SrPtZnGa (R3m, No. 160) by r2SCAN → shear elastic modulus 27.8 GPa, Young's modulus E 73.4 GPa, ν 0.32, volumetric mass density 7.65 g/cm^3, hydrostatic bulk modulus 63.7 GPa, universal elastic anisotropy (A$_{U}$) 1.8